18R-ZnS (space group R3m); HSE06 hybrid DFT (remark: doubtful); onset of strong absorption (10 per μm) 4.596 eV; extinction coefficient at 589 nm 0.000
As2O6Se (space group Ccce, No. 68); r2SCAN meta-GGA (remark: doubtful: it relaxed to a cell whose proportions differ from the given one's by over 8%); onset of strong absorption (10 per μm) 2.483 eV; reflectance at 589 nm 24.52 %; refractive index at 589 nm 2.949; extinction coefficient at 589 nm 0.181; refractive index at 193 nm 1.800; extinction coefficient at 193 nm 1.126
In2SSe2 (space group I41md, No. 109), at 2 GPa; DFT (PBEsol); onset of strong absorption (10 per μm) 2.499 eV; reflectance at 589 nm 24.31 %; refractive index at 589 nm 2.930; extinction coefficient at 589 nm 0.200; refractive index at 193 nm 1.600; extinction coefficient at 193 nm 1.999
ordered Hf0.5Ti0.5GeO4 (space group P2/c, No. 13), 2/2 SL; HSE06 hybrid DFT; onset of strong absorption (10 per μm) 4.387 eV; reflectance at 589 nm 13.64 %; refractive index at 589 nm 2.171; extinction coefficient at 589 nm 0.000; refractive index at 193 nm 2.524; extinction coefficient at 193 nm 0.743
CaO4W (space group I41/a, No. 88); HSE06 hybrid DFT; onset of strong absorption (10 per μm) 6.005 eV; reflectance at 589 nm 11.26 %; refractive index at 589 nm 2.010; extinction coefficient at 589 nm 0.000; refractive index at 193 nm 2.966; extinction coefficient at 193 nm 1.000 [experiment: refractive index 1.92 (at 430 nm)]
BeHg3S4 (space group P-43m); rMGGAC; onset of strong absorption (10 per μm) 2.899 eV; reflectance at 589 nm 21.72 %; refractive index at 589 nm 2.721; extinction coefficient at 589 nm 0.242; refractive index at 193 nm 2.195; extinction coefficient at 193 nm 1.366
N3ScW (space group Pmc21, No. 26); RS-DDH; onset of strong absorption (10 per μm) 2.953 eV; reflectance at 589 nm 30.77 %; refractive index at 589 nm 3.491; extinction coefficient at 589 nm 0.000; refractive index at 193 nm 2.328; extinction coefficient at 193 nm 2.141
ordered Sc0.25Al0.75N (space group Amm2, No. 38), ordered, space group C2; revTPSS; onset of strong absorption (10 per μm) 3.977 eV; reflectance at 589 nm 17.88 %; refractive index at 589 nm 2.465; extinction coefficient at 589 nm 0.000; refractive index at 193 nm 2.312; extinction coefficient at 193 nm 1.375
AlKSe2 (space group I4/mcm, No. 140), under biaxial strain of +1.2% in the (001) plane; revTPSS; onset of strong absorption (10 per μm) 4.009 eV; reflectance at 589 nm 16.99 %; refractive index at 589 nm 2.403; extinction coefficient at 589 nm 0.000; refractive index at 193 nm 2.020; extinction coefficient at 193 nm 2.078
ordered RhPSe0.5S0.5 (space group P21, No. 4); HSE03; onset of strong absorption (10 per μm) 2.294 eV; reflectance at 589 nm 44.72 %; refractive index at 589 nm 5.036; extinction coefficient at 589 nm 0.098; refractive index at 193 nm 1.924; extinction coefficient at 193 nm 2.516
PbTiO3 (space group R3m), on the lattice of PbHfO3; DFT (PBEsol); onset of strong absorption (10 per μm) 3.092 eV; reflectance at 589 nm 22.93 %; refractive index at 589 nm 2.838; extinction coefficient at 589 nm 0.000; refractive index at 193 nm 2.214; extinction coefficient at 193 nm 2.256 [experiment: unstrained PbTiO3 (tetragonal, P4mm): refractive index 2.75 (at 589 nm)]
Ag2S3SeSnSr (space group P21, No. 4); MN15; onset of strong absorption (10 per μm) 4.211 eV; reflectance at 589 nm 16.52 %; refractive index at 589 nm 2.370; extinction coefficient at 589 nm 0.000; refractive index at 193 nm 2.595; extinction coefficient at 193 nm 1.289